r2SCAN predicts that SrNiC2 in Amm2 (at 300 K) has a frequency below which heat is carried (50%) of 91 cm-1 and a frequency below which heat is carried (90%) of 198 cm-1.